{"compound": "Hg24Zn7TaSe32", "space_group": "I-42m, tetragonal", "method": "r²SCAN+rVV10", "unit cell volume (Z = 2) [Å³]": 3514}
{"compound": "Sc8Ge3PS4", "space_group": "R-3m", "method": "r2SCAN", "unit cell volume (hexagonal axes, 48 atoms) [Å³]": 922.1}
{"compound": "ZrNb2C3", "space_group": "P-3m1, trigonal", "method": "r2SCAN", "cell volume V [Å³]": 70.80, "number of formula units Z": 1}
{"compound": "Co4PtNi", "space_group": "P6/mmm, hexagonal", "method": "PBEsol", "conventional cell volume [Å³]": 68.42, "number of formula units Z": 1}
{"compound": "Cd2GeSiO6", "space_group": "R3, rhombohedral", "method": "SevenNet-0 (machine-learned potential)", "cell volume (hexagonal axes) [Å³]": 338.4, "number of atoms in the cell": 30}
{"compound": "BeZn3S2Te2", "space_group": "Amm2, orthorhombic", "method": "r2SCAN", "volume of the unit cell [Å³]": 358.6, "number of atoms in the cell": 16}
{"compound": "SrPd2ZnAl", "space_group": "I-4m2", "method": "PET-OMat-S (machine-learned potential)", "cell volume V (Z = 2) [Å³]": 205.2}
{"compound": "BaThTe4", "space_group": "P2_1, monoclinic", "method": "r²SCAN+rVV10", "unit-cell volume (Z = 2) [Å³]": 403.7}
{"compound": "Sn6C5Ge", "space_group": "Cm", "method": "PET-OMat-S (machine-learned potential)", "unit-cell volume (24 atoms) [Å³]": 438.2}
{"compound": "Rb2NpBr4Cl2", "space_group": "C2/m, monoclinic", "method": "r²SCAN+rVV10", "conventional cell volume (18 atoms) [Å³]": 596.5}
{"compound": "Cd3SSe2", "space_group": "P3m1, trigonal", "method": "r2SCAN", "unit cell volume [Å³]": 332.1, "number of atoms in the cell": 12}
{"compound": "NaAg2HS2", "space_group": "P3m1, trigonal", "method": "r2SCAN", "cell volume V (6 atoms) [Å³]": 110.2}
{"compound": "In5GaP6", "space_group": "P-4m2, tetragonal", "method": "r2SCAN", "cell volume [Å³]": 297.5, "number of formula units Z": 1}
{"compound": "KNaNpO3", "space_group": "P2_1/m, monoclinic", "method": "r2SCAN", "unit-cell volume [Å³]": 197.5, "number of atoms in the cell": 12}
{"compound": "GaS", "space_group": "R-3m, rhombohedral", "method": "PBEsol+D3(BJ)", "unit cell volume (hexagonal axes) [Å³]": 244.9, "number of formula units Z": 6}
{"compound": "Pt2GeSi", "space_group": "Fm-3m, cubic", "method": "LDA", "volume of the conventional unit cell (16 atoms) [Å³]": 232.7}